{"formula": "MnZrF6", "sg": "R-3", "xc": "r²SCAN+U and HSE06", "vibrational frequency with the highest IR intensity [1/cm]": 490, "band strength A of the most intense IR absorption [km/mol]": 1448, "ΣI_IR [km/mol]": 2986, "largest ωLO among the polar modes [1/cm]": 635}
{"formula": "Mo1 Se4", "sg": "P21, No. 4", "xc": "r²SCAN+rVV10", "density [g cm⁻³]": 5.50, "crystal binding energy relative to isolated atoms [eV/atom]": 3.79}